First-principles data

Crystal  Symmetry  System  Theory  Remark  Result  lab value
amorphous Ta15.7Si10.8Hf4.3O69.3  -  -  r²SCAN+rVV10  a learned potential made the glass; the cells have voids  electronic dielectric constant 3.33; static dielectric constant 11.0  -
cubic HoKRb2F6  -  free holes  HSE06  The holes are so heavy that they may hop rather than move in bands, which the calculation assumes  Seebeck coefficient at 300 K (doping 1e+18 per cm³) 903 μV/K; Seebeck coefficient at 300 K (doping 1e+19 per cm³) 705 μV/K; Seebeck coefficient at 300 K (doping 1e+20 per cm³) 506 μV/K; Seebeck coefficient at 300 K (doping 1e+21 per cm³) 308 μV/K  -
Zn3Ca3Ba  R-3m  -  r²SCAN  -  nearest neighbours (Zn–Zn) 2.67 Å; nearest neighbours (Ca–Zn) 3.16 Å; nearest neighbours (Ba–Zn) 3.52 Å  -
InRh3Mn2  Cmmm  -  r²SCAN  -  bulk modulus 173 GPa  -
PtIn2 on Si(001)  -  -  r²SCAN with HSE06 band edges  this method failed its lab check  electron barrier 0.73 eV; hole barrier 0.39 eV  -
SnLa4Te2S  Imma  -  r²SCAN+rVV10  -  reflectance (450 nm) 28 %; reflectance (550 nm) 32 %; reflectance (633 nm) 32 %; reflectance (650 nm) 32 %  -
NdTlP4O12  P21/c  -  r²SCAN  -  electrons per atom (filled shells, P 3p) 1.1; band centre from the valence band top (filled shells, P 3p) -5.52 eV; electrons per atom (filled shells, O 2p) 5.0; band centre from the valence band top (filled shells, O 2p) -2.72 eV  -
a-SiO2/mostly crystalline HfO2 interface with a 50/50 Ga/Yb mixed-oxide layer  -  -  r²SCAN with HSE06's opening  a learned potential made the glass; 4f levels left out  calculated slab gap 4.859 eV  -
Ga6Ir4Y  I-42m  (001) surface plane, 13.8 Å slab  HSE06  -  density of states within about 0.2 eV of the Fermi level 0.444 states/eV per atom  -
Cmcm ZrSi2(001) on P-3m1 SrMg2Bi2(10-11)  -  -  r²SCAN+rVV10  this method failed a lab check: work of separation  work of separation 0.899 J/m²  -
PTO  P2/c  (100) surface plane, terminated by half a plane of Pb, with O beneath, from the bulk band edges  r²SCAN  -  surface ionization energy 5.09 eV  PbTiO3 (P4mm): surface ionisation energy = 6.9 eV (valence band maximum relative to vacuum)
Tl3BS4  C2  -  r²SCAN+rVV10  -  mean electron effective mass 0.47 m_e  -
DyLiGe  P-62m  -  r²SCAN + SOC  The undoped crystal's own electrons and holes change the coefficient by 10 μV/K or more up to 10²⁰ per cm³ at 300 K, up to 10²⁰ at 600 K and up to 10²¹ at 900 K, and the second set's often at heavier doping and lower temperature too. Those values, of which some even have their sign reversed, hang on the overlap, and on giving electrons and holes the same relaxation time. r2SCAN can close a real gap. In the DFT code and without spin-orbit coupling, HSE06 gives these bands no gap  undoped conductivity over relaxation time (a, 300 K) 5.1 ×10¹⁸ per Ω m s; undoped conductivity over relaxation time (a, 600 K) 7.2 ×10¹⁸ per Ω m s; undoped conductivity over relaxation time (a, 900 K) 9.3 ×10¹⁸ per Ω m s; undoped conductivity over relaxation time (c, 300 K) 23 ×10¹⁸ per Ω m s; undoped conductivity over relaxation time (c, 600 K) 35 ×10¹⁸ per Ω m s; undoped conductivity over relaxation time (c, 900 K) 48 ×10¹⁸ per Ω m s  -
Ru5Ir  Cmmm  -2% isotropic strain within the (001) plane  r²SCAN  -  longest distance from Ru to its first shell of neighbours 2.694 Å; strain normal to the (001) plane 1.840 %  -
sulfur  C2  -  r²SCAN+rVV10  -  distance to the next valence band 0.00 eV  -
PbCd2O4  Pbam  -  MN12-SX  -  calculated smallest direct gap 1.347 eV  -